## ordered MgS<sub>0.5</sub>Te<sub>0.5</sub> [I-42d, tetragonal]
DFT (r2SCAN) results
unit cell volume: 441.3 Å³
number of atoms in the cell: 16

## NaCuO<sub>2</sub> [Cmcm, orthorhombic]
DFT (PBEsol) results
unit cell volume (Z = 4): 209.8 Å³
volume per atom: 13.11 Å³